DFT results

r2SCAN+U ΔSCF, scaled to measurement gives Sr3(BO3)2 in R-3c an E_abs(Ce³⁺, lowest 4f→5d) of 3.43 eV and a photon energy of Ce(III) 5d-4f luminescence of 3.07 eV.